{"formula": "ordered Ti0.5Zr0.5GeSi", "sg": "F222, #22", "xc": "DFT (PBEsol)", "electron-phonon resistivity at 300 K [uOhm cm]": 14.6}
{"formula": "As2RhRuSr", "sg": "I-4m2, #119", "xc": "r2SCAN meta-GGA", "electron-phonon resistivity at 300 K [uOhm cm]": 42.5}
{"formula": "C2OTi3", "sg": "C2/m, #12", "xc": "r2SCAN meta-GGA", "electron-phonon resistivity at 300 K [uOhm cm]": 18.0}
{"formula": "BaGe2IrRu", "sg": "I-4m2, #119", "xc": "r2SCAN meta-GGA", "electron-phonon resistivity at 300 K [uOhm cm]": 24.0}
{"formula": "PdSbSe", "sg": "Pmn21, #31", "xc": "r2SCAN meta-GGA", "electron-phonon resistivity at 300 K [uOhm cm]": 29.6}
{"formula": "GeIn3O6", "sg": "R-3, #148", "xc": "r2SCAN meta-GGA", "electron-phonon resistivity at 300 K [uOhm cm]": 22.2}
{"formula": "Heusler Rh2MnSn", "sg": "Fm-3m", "xc": "DFT (PBEsol)", "electron-phonon resistivity at 300 K [uOhm cm]": 14.0}
{"formula": "Ba2CaGe2N2", "sg": "P21/m, #11", "xc": "r2SCAN meta-GGA", "electron-phonon resistivity at 300 K [uOhm cm]": 52.0}
{"formula": "C3Ta2VW", "sg": "R3m, #160", "xc": "r2SCAN meta-GGA", "electron-phonon resistivity at 300 K [uOhm cm]": 61.2}
{"formula": "PtRu5", "sg": "P-6m2, #187", "xc": "DFT (PBEsol)", "electron-phonon resistivity at 300 K [uOhm cm]": 10.0}
{"formula": "Ca3Ir4Si4", "sg": "I-43m, #217", "xc": "PBEsol+SOC", "electron-phonon resistivity at 300 K [uOhm cm]": 140.0}
{"formula": "CuGaMgY", "sg": "F-43m, #216", "xc": "DFT (PBEsol)", "electron-phonon resistivity at 300 K [uOhm cm]": 15.7}